DFT results

r2SCAN+rVV10 run on C4H2KN3O (space group P21/c) finished: O NQCC (absolute value) = 7.93 MHz, maximum oxygen nuclear quadrupole resonance (NQR) frequency = 2.16 MHz
r²SCAN run on Cu2Lu2O5 (space group Pna2_1, orthorhombic), (001) facet, top layer half a plane of O, then Cu, from the bulk band edges finished: surface electron affinity = 4.51 eV
r²SCAN run on hafnon (HfO4Si), Si-site P adjacent to an interstitial H atom (P_Si–H_i) finished: pairing energy (P_Si^+ + H_i^+ ⇌ (P_Si-H_i)^2+, > 0 is attractive) = -0.37 eV, pairing energy (P_Si^+ + H_i^- ⇌ (P_Si-H_i)^0, > 0 is attractive) = 0.64 eV, pairing energy (P_Si^- + H_i^- ⇌ (P_Si-H_i)^2-, > 0 is attractive) = 0.14 eV
r²SCAN run on Sc3RhPd2Ga3 (space group P-62m) finished: shear elastic modulus = 43.4 GPa, Young's modulus E = 117 GPa, Poisson ratio = 0.34, density ρ = 7.20 g/cc, bulk modulus (K) = 118 GPa, universal anisotropy index A^U = 0.45
r²SCAN run on BaMgS3Zn (space group Cmcm, orthorhombic) finished: mean Ba on-site force constant = 65 N/m, mean Mg on-site force constant = 65 N/m, mean Zn on-site force constant = 119 N/m, mean S on-site force constant = 102 N/m
GGA-PBEsol run on SrCuBi (space group I41md) finished: near-Fermi-level density of states (DOS, window half-width ≈ 0.2 eV) = 0.326 states/eV per atom, shear modulus (VRH average) = 25.06 GPa, Young's modulus (Voigt–Reuss–Hill average) = 64.11 GPa, elastic constant C11 = 80.50 GPa, elastic constant C12 = 23.96 GPa, elastic constant C13 = 30.47 GPa
HSE run on MgP4 (space group P2_1/c, monoclinic), (010) facet, top layer P, then P, from the bulk band edges finished: surface ionization potential = 5.46 eV
GGA-PBEsol run on BCoLuN (space group P4/nmm, tetragonal) finished: near-Fermi-level density of states (DOS, window half-width ≈ 0.2 eV) = 0.249 states/eV per atom, shear modulus (VRH average) = 127.6 GPa, Young's modulus (Voigt–Reuss–Hill average) = 321.1 GPa, elastic constant C11 = 346.8 GPa, elastic constant C12 = 163.6 GPa, elastic constant C13 = 136.4 GPa
r²SCAN run on InRh3Se2Sn (space group R-3m, rhombohedral) finished: Fermi-level density of states = 0.20 per eV per atom
r²SCAN run on FeMgP (space group P4/nmm, tetragonal) finished: solar-weighted absorptance of an optically thick sample = 58 %, visible transmittance T_vis at a film thickness of 10 nm = 28 %, width of the energy range where the principal components of Re ε differ in sign = 0.00 eV, average imaginary part of the interband relative permittivity (800–2500 nm) = 7.6
HSE run on Ag2BiGaO4 (space group P-3m1) finished: lowest optical-branch frequency at the BZ center (negative for an imaginary mode) = 23.51 cm⁻¹
r²SCAN run on CuO3Se (space group Pbca, orthorhombic) finished: conduction-band effective mass along a = 2.4 m₀, electron effective mass m_e* along the b direction = 5.1 m₀, c-axis electron effective mass = 25 m₀
DD-RSH-CAM run on As2IrRhTi2 (space group Pm, monoclinic), As vacancy defect (v_As), Wyckoff position 1b at (0.12, 0.5, 0.88) (remark: further charges may be stable) finished: (+/0) level relative to the valence band maximum = 0.53 eV, (+/0) level's depth below the conduction band minimum = 1.04 eV, (0/-) level relative to the valence band maximum = 0.72 eV, (0/-) level's depth below the conduction band minimum = 0.84 eV, (-/2-) level relative to the valence band maximum = 0.77 eV, (-/2-) level's depth below the conduction band minimum = 0.79 eV
r2SCAN+rVV10 with HSE06 band edges run on cubic indium monotelluride (100)/tetragonal lanthanum oxyfluoride (001) stack (remark: this method failed a lab check: a barrier's change between two metals on one substrate) finished: Schottky barrier Φ_n = 3.48 eV, Schottky barrier Φ_p = 2.91 eV
EAM (force field) run on γ-AlTi (space group P4/mmm, tetragonal), applied [001]–[110] shear of +1.2% finished: energy relative to the unstrained structure = 0.693 meV per atom, τ_shear = 1.106 GPa
HSE run on ErN6TmW2 (space group C2/c, monoclinic) (remark: 4f levels left out) finished: theoretical band gap = 3.30 eV
DFT-LDA run on MnSe4Sn (space group P2/m, monoclinic) finished: near-Fermi-level density of states (DOS, window half-width ≈ 0.2 eV) = 0.342 states/eV per atom, degree of spin polarisation around E_F = -8.94 %, maximum local spin moment = 2.862 Bohr magnetons
r2SCAN+rVV10 run on AgCNO (space group P2_1/m, monoclinic), (100) facet, top layer O, then C, from the bulk band edges finished: surface electron affinity = 3.02 eV
MACE-MPA-0+D3(BJ) (machine-learned potential) run on Zr3Ti2S10 (space group C2/m) finished: atomic volume = 21.0 Å³/atom
HSE06 + spin-orbit coupling run on TlAgI2 (space group I4/mcm), electrons finished: Seebeck coefficient S at T = 300 K and doping concentration 1e+18 cm⁻³ = -401 uV/K, Seebeck coefficient S at T = 300 K and doping concentration 1e+19 cm⁻³ = -211 uV/K, Seebeck coefficient S at T = 300 K and doping concentration 1e+20 cm⁻³ = -70 uV/K
SevenNet-l3i5 (machine-learned potential) run on AgBaGaLi (space group P2/m, monoclinic), SL with (m, n) = (1, 1) finished: bulk modulus B = 34 GPa
r2SCAN+U run on VMo2O6 (space group P42/mnm) finished: reflectance dip wavelength = 550 nm, minimum reflectance of the dip = 12 %
r²SCAN run on LaO8P2Y (space group P-3m1, trigonal) finished: zz component of the P electric-field-gradient tensor in its principal axis system = -2.03 ×10²¹ V/m², EFG asymmetry (P) = 0.00
HSE run on Ge2O7Tl2 (space group P2_1/c, monoclinic) finished: theoretical band gap = 2.01 eV
MS0 run on FeO6ScTi2 (space group R3, rhombohedral) finished: magnetization M = 0.50 μ_B/atom
r²SCAN run on K4B10O15(OH)4 (space group C2/c), (110) surface, ending in half a plane of O over H, O (out of B2O5), B (out of KB2OH), O (out of 3 O), half a plane of B, 2 O (out of 3 O), KBOH (out of KB2OH), B2O4 (out of B2O5), BH, B, half a plane of O and K2BO3 finished: γ_surf = 0.41 J m-2
r2SCAN+rVV10 run on AuKNaSb (space group Amm2, orthorhombic) finished: energy above the hull (EAH) = 37 meV per atom, energy of cohesion = 2.67 eV per atom, density ρ = 5.39 g/cc, formation energy with SOC = -0.503 eV per atom
r²SCAN run on As2BaO6 (space group C2/c, monoclinic) finished: energy above the hull (EAH) = 10 meV per atom, energy of cohesion = 4.66 eV per atom, density ρ = 4.96 g/cc
r2SCAN with HSE06 band edges run on columbite-type MgNb2O6, Mg vacancy defect (v_Mg) (remark: further charges may be stable) finished: (2+/+) level relative to the valence band maximum = 1.18 eV, (2+/+) level's depth below the conduction band minimum = 4.02 eV
r2SCAN + spin-orbit coupling run on Au3O6Sc (space group P-1, triclinic) (remark: The undoped crystal's own electrons and holes change the coefficient by 10 μV/K or more up to 10¹⁸ per cm³ at 900 K, and the second set's often at heavier doping and lower temperature too. Those values hang on the gap, and on giving electrons and holes the same relaxation time. r2SCAN usually makes a gap too narrow. HSE06 gives these bands a gap of 2.52 eV) finished: intrinsic σ/τ at 600 K = 7e-05 ×10¹⁸ per Ω m s, intrinsic σ/τ at 900 K = 0.0071 ×10¹⁸ per Ω m s
r²SCAN run on ThSc4 (space group Cmmm) finished: bulk modulus B = 54 GPa
r²SCAN run on InNOZn (space group Pmc2_1, orthorhombic) (remark: signs depend on the cell's orientation) finished: d15 = -8.9 pC/N, d24 = -14.8 pC/N, d31 = -4.1 pC/N, d32 = -5.1 pC/N, d33 = 9.8 pC/N